Calculated properties

* Co1 Ni1 Y1 (Imma): r²SCAN net magnetic moment 0.00 μB/formula unit
* Si2Se (Cmcm): r²SCAN net magnetic moment 0.00 μB/formula unit
* Sc1 Si3 Y3 (Cmcm): r²SCAN (remark: the magnetic order is undecided) net magnetic moment 0.00 μB/formula unit
* Al2 Bi1 O6 V1 (R3): PBE (remark: another spin order may be lower) net magnetic moment 2.0 μB/formula unit
* LiInI (P-1): r²SCAN net magnetic moment 0.00 μB/formula unit
* Ca1 F5 Fe1 (C2/c): r2SCAN+U net magnetic moment 0.00 μB/formula unit
* Al1 Ga4 N5 (I4̄): r2SCANh net magnetic moment 0.00 μB/formula unit
* Al1 La1 Sm1 (Pnma): r²SCAN (remark: 4f moments left out) net magnetic moment 0.00 μB/formula unit
* Ba2 O6 Sb1 V1 (Pm): PBEsol (remark: another spin order may be lower) net magnetic moment 0.69 μB/formula unit
* Au1 Pa1 Si1 (I4₁md): r²SCAN net magnetic moment 0.00 μB/formula unit
* Ca1 Co1 Cu2 O4 (P4/mmm): PBEsol (remark: another spin order may be lower) net magnetic moment 1.50 μB/formula unit
* Ge1 Ni7 (Pmm2): r²SCAN (remark: another spin order may be lower) net magnetic moment 3.36 μB/formula unit
* Ag1 Pd2 Ru1 (Fm3̄m): PBE (remark: another spin order may be lower) net magnetic moment 2.87 μB/formula unit
* Sr3Au2O4 (Pnma): r²SCAN net magnetic moment 0.00 μB/formula unit
* Co2 Mg4 O8 Pt1 (I4/mmm): r2SCAN+U net magnetic moment 0.00 μB/formula unit
* CaNH (P4/nmm): PBE net magnetic moment 0.00 μB/formula unit
* Be1 Mo2 N4 (P6₃/mmc): r²SCAN (remark: the magnetic order is undecided) net magnetic moment 0.47 μB/formula unit
* C2 La1 (Cmcm): r²SCAN net magnetic moment 0.00 μB/formula unit
* Cd3 S1 Te2 (Cc): r²SCAN net magnetic moment 0.00 μB/formula unit
* Cu1 Mn1 O6 V2 (R3): PBE+U (remark: another spin order may be lower) net magnetic moment 6.0 μB/formula unit
* Cr1 Li1 O4 P1 (P2₁/m): r2SCAN+U net magnetic moment 0.00 μB/formula unit
* As1 Ru1 V1 (P6̄2m): r²SCAN net magnetic moment 0.00 μB/formula unit
* As3 Ga3 Mg1 Mn6 (P6̄m2): PBEsol (remark: another spin order may be lower) net magnetic moment 12.66 μB/formula unit
* Ba1 Mg2 Se3 (Cmcm): r2SCAN+rVV10 net magnetic moment 0.00 μB/formula unit
* half-Heusler NiMnSb: LDA net magnetic moment 3.98 μB/formula unit
* TlCuPuSeS2 (P21/m): r2SCAN+rVV10 net magnetic moment 4.11 μB/formula unit
* Co5 Ga1 Mn4 (R3̄m): r²SCAN (remark: the magnetic order is undecided) net magnetic moment 0.00 μB/formula unit
* B5 Ca1 O10 Tl1 (P2₁/c): r²SCAN net magnetic moment 0.00 μB/formula unit
* Ca3WO6 (P21/c): r2SCAN+rVV10 net magnetic moment 0.00 μB/formula unit
* Ba1 Ni2 O7 Pb2 (I4/mmm): r2SCAN+rVV10 (remark: not the ground state) net magnetic moment 3.97 μB/formula unit
* Cu2 Hf3 Se8 Tl2 (C2/m): r2SCAN+rVV10 net magnetic moment 0.00 μB/formula unit
* Ag5 Sb2 (R3̄m): rev-vdW-DF2 net magnetic moment 0.00 μB/formula unit